Computed values

Task: estimate the DFT-PBEsol result for Pb₅S₄Te (I4̄m2).
Answer: unit cell volume 738.8 Å³ and number of formula units Z 2

Task: estimate the r2SCAN+rVV10 result for Tl2FeGaS4 (C2).
Answer: unit cell volume 378.6 Å³ and number of formula units Z 2